Simulation summary

When Ti2FeIr2PdZn2 (P-4m2) is calculated with DFT (PBEsol), the theoretical density is 11.89 g/cm^3, the average nearest-neighbor distance ⟨dNN⟩ is 2.571 angstrom, the length of lattice vector a is 4.204 angstrom, the lattice constant c is 6.111 angstrom and the mean Zn-site bond distance (CN = 14) is 2.771 angstrom.
When RbCaSb (P4/nmm) is calculated with hybrid DFT (HSE06), the theoretical density is 3.308 g/cm^3, the average nearest-neighbor distance ⟨dNN⟩ is 3.363 angstrom, the length of lattice vector a is 5.396 angstrom, the lattice constant c is 8.529 angstrom and the mean Sb-site bond distance (CN = 4) is 3.173 angstrom.
We ran DFT (r2SCAN) on SrMg3Hf2Zr2Sb8 (C2/m) and found that its theoretical density is 6.442 g/cm^3, its average nearest-neighbor distance ⟨dNN⟩ is 2.947 angstrom, its length of lattice vector a is 14.39 angstrom, its b lattice parameter is 8.307 angstrom, its lattice constant c is 8.668 angstrom and its β angle of the conventional unit cell is 123.6 °.
We ran r2SCAN+rVV10 on Li2Be5P4 (P-42m) and found that its theoretical density is 2.06 g/cm^3, its decomposition energy (negative if stable) is 71 meV/atom and its E_coh per atom is 3.79 eV atom⁻¹.
We ran DFT (r2SCAN) on CuRu2O6 (P42/mnm) and found that its theoretical density is 6.43 g/cm^3.
When CeAu2Al2 (P4/nmm) is calculated with DFT (r2SCAN), the theoretical density is 9.57 g/cm^3, the decomposition energy (negative if stable) is -45 meV/atom, the E_coh per atom is 4.39 eV atom⁻¹ and the total density of states (TDOS) at EF is 0.55 per eV per atom.
We ran r2SCAN+rVV10 on La4Ru (I41/amd) and found that its theoretical density is 6.47 g/cm^3, its decomposition energy (negative if stable) is -31 meV/atom, its E_coh per atom is 4.94 eV atom⁻¹ and its total density of states (TDOS) at EF is 1.06 per eV per atom.
When PdGa8Ge3Br32 (C2/m) is calculated with rev-vdW-DF2, the theoretical density is 4.02 g/cm^3 and the decomposition energy (negative if stable) is 25 meV/atom.
We ran DFT (r2SCAN) on Ti4Mn6AlGe (I4mm) and found that its theoretical density is 6.05 g/cm^3, its E_coh per atom is 4.03 eV atom⁻¹ and its total density of states (TDOS) at EF is 0.58 per eV per atom.
We ran DFT (r2SCAN) on Sr4Ir2Pt2CN3 (Fmmm) and found that its theoretical density is 8.610 g/cm^3, its average nearest-neighbor distance ⟨dNN⟩ is 2.163 angstrom, its length of lattice vector a is 7.518 angstrom, its b lattice parameter is 7.659 angstrom, its lattice constant c is 15.80 angstrom and its average distance from N to its 2 nearest neighbors is 1.906 angstrom.
When a-HfAlSiZrON (19.5 at.% Hf, 7 at.% Al, 7 at.% Si, 5.5 at.% Zr, 34.2 at.% O and 26.8 at.% N) is calculated with r2SCAN+rVV10 (remark: a learned potential made the glass), the density (d) is 7.279 g/cm^3, the tensile modulus is 156.114 GPa, the average cation coordination number is 5.387, the avg. bond length is 2.042 angstrom and the energy of formation is -2.578 eV atom⁻¹.
When ordered Cd0.5Zn0.5S2 (P-4) is calculated with DFT (r2SCAN), the theoretical density is 3.88 g/cm^3 and the E_coh per atom is 2.81 eV atom⁻¹.
We ran r2SCAN+rVV10 on amorphous aluminum lanthanum tantalum oxide (La/(Al+La+Ta) = 0.34, Ta/(Al+La+Ta) = 0.06) (remark: a learned potential made the glass) and found that its mass per unit volume is 4.80 g/cm^3.
We ran r2SCAN+rVV10 on amorphous zinc tungsten gallium oxide (W/(Zn+W+Ga) = 0.2, Ga/(Zn+W+Ga) = 0.18) (remark: a learned potential made the glass) and found that its mass per unit volume is 5.87 g/cm^3.
When Er4C2O (R-3m) is calculated with DFT (r2SCAN), the theoretical density is 9.46 g/cm^3, the decomposition energy (negative if stable) is 8 meV/atom and the total density of states (TDOS) at EF is 0.29 per eV per atom.
When a-BAlMgSiON (23.5 at.% B, 12.2 at.% Al, 5.7 at.% Mg, 2.2 at.% Si, 42.4 at.% O and 14.1 at.% N) is calculated with r2SCAN+rVV10 (remark: a learned potential made the glass), the density (d) is 2.524 g/cm^3, the tensile modulus is 86.979 GPa, the average cation coordination number is 3.687, the avg. bond length is 1.674 angstrom and the energy of formation is -2.316 eV atom⁻¹.